1. Ga4GeSb2Se (I-42m): r2SCAN meta-GGA Frohlich binding (hole) 4 meV, Frohlich binding (electron) 1 meV
2. TiPtSi (F-43m), -0.5% (001) biaxial strain: r2SCAN meta-GGA lowest optical phonon at the zone centre (negative if imaginary) 258.5 cm⁻¹, mean lattice thermal conductivity at 300 K 30.23 W/(m K), lattice thermal conductivity across the c axis at 300 K 30.28 W/(m K), lattice thermal conductivity along the c axis at 300 K 30.15 W/(m K), mean lattice thermal conductivity at 300 K with a single isotope of each element 31.70 W/(m K)
3. CaIrPtGe2 (P4/nmm): r2SCAN meta-GGA nearest neighbours (Ir–Ge) 2.47 Å, nearest neighbours (Pt–Ge) 2.50 Å, nearest neighbours (Ca–Pt) 3.22 Å
4. rhombohedral molybdenum disulfide, sulfur-site fluorine, Wyck. 3a, frac. coords. 0 0 0.42: r2SCAN+rVV10 with HSE06 band edges zero phonon line (electron capture at charge +1) 0.73 eV, relaxation energy (electron capture at charge +1) 0.23 eV, mean phonon energy (electron capture at charge +1) 18 meV, lower bound on the Huang Rhys factor (electron capture at charge +1) 12.7, classical barrier to nonradiative capture (electron capture at charge +1) 0.27 eV, emission peak if radiative (electron capture at charge +1) 0.50 eV
5. AmS (americium monosulfide) (Fm-3m): r2SCAN meta-GGA volume 24 Å³ per atom
6. Ge13Si16P3 (P1): r2SCAN meta-GGA states at the Fermi level 0.22 per eV per atom
7. CdSc2SnO6 (R3): r2SCAN meta-GGA lowest optical phonon at the zone centre (negative if imaginary) 109.6 cm⁻¹
8. LaAlOSe2 (C2/m): DFT (PBEsol) calculated band gap 0.7 eV
9. SiICl2 (C2/m): r2SCAN+rVV10 mean electron effective mass 2.40 electron masses
10. Zr10Al3Sb3 (P-62m): r2SCAN meta-GGA formation energy -0.7 eV per atom
11. CeSnO4 (P4/mmm), -1.5% (001) biaxial strain: DFT (PBEsol) energy relative to the unstrained cell 8.003 meV/atom, mean in-plane stress, positive in tension -6.850 GPa
12. InGa3N4 (P3m1), gallium-site silicon, 1b: 1/3, 2/3, 0.74, μi fixed by equilibrium with the host's decomposition phases: r2SCAN with HSE06 band edges formation energy with Fermi level at valence band top (charge +1) -1.26 eV, formation energy with Fermi level at valence band top (charge 0) 0.58 eV
13. GaAl2BP4 (Pmm2), at 1.5 GPa: MS0 volume 18 Å³ per atom
14. In4As3Se (I-42m), single barium impurity atom: r2SCAN+rVV10 (remark: it replaces In; with a chemical potential of -0.58 eV for the replaced atom) heat of solution from its element -2.52 eV
15. hexagonal lithium phosphide, phosphorus-site selenium: r2SCAN with HSE06 band edges transition level above valence band (+1/0) 1.27 eV, transition level below conduction band (+1/0) 0.04 eV
16. Ca6ZrSe8 (Fm-3m), -2.4% (111) biaxial strain: r2SCAN meta-GGA lowest optical phonon at the zone centre (negative if imaginary) 75.21 cm⁻¹, mean electronic relative permittivity 5.473, long-wavelength refractive index (mean over directions) 2.339